tetragonal MgNa2S4Ti (I-4) / r2SCAN+rVV10 / net moment 0.00 μB per formula unit
tetragonal In4MnPd5 (P4/mmm) / r2SCAN (remark: not the ground state) / net moment 4.40 μB/formula unit
Ti2PoO6 (C2/m) / r2SCANh / total magnetic moment per formula unit 0.00 μB
orthorhombic FeHfSb (Pnma) / PBE / magnetic moment 0.00 μB per formula unit
VSnS4 (P-3m1) / PBE (remark: another spin order may be lower) / magnetic moment 1.01 μB per formula unit
triclinic F6HNaTi (P-1) / r2SCAN / total spin moment 0.00 μB per formula unit
Sc2Co3PtAg2 (Fmmm) / PBEsol (remark: another spin order may be lower) / net magnetic moment 2.50 μB per formula unit
rhombohedral NTi3 (R-3c) / LDA / net magnetic moment 0.00 μB per formula unit